DFT results

Q: What does r2SCAN meta-GGA give for TiSi2N4 [#91]?
A: The unit cell volume (28 atoms) is 254.2 Å³ and the volume per atom is 9.080 Å³.

Task: estimate the SCAN+rVV10 result for CTe2 [Pbcn].
Answer: unit cell volume (Z = 4) 406.4 Å³ and volume per atom 33.86 Å³